First-principles data

Calculations on Ba2Pd3P3 (Immm) with vdW-DF-C09 yield a density of states within about 0.4 eV of the Fermi level of 0.372 states/eV per atom.
Calculations on a neutral Ti antisite on the Cu site (TiCu) in AlCuTi4 (P4/mmm) (24-atom cell) with r2SCAN yield a density of states within about 0.4 eV of the Fermi level of 0.950 states/eV per atom.
With r2SCAN, we obtain for a neutral Ni antisite on the Hf site (NiHf) in Ni3CoHf2Si4 (P-4m2) (40-atom cell) a density of states within about 0.4 eV of the Fermi level of 0.501 states/eV per atom, a spin polarisation near the Fermi level of 3.41 %, a net spin moment of the cell of 4.087 μB and a largest spin moment on one atom of 0.876 μB.
With PBEsol, we obtain for Nb3Si5C8 (P3m1) a density of states within about 0.4 eV of the Fermi level of 0.351 states/eV per atom.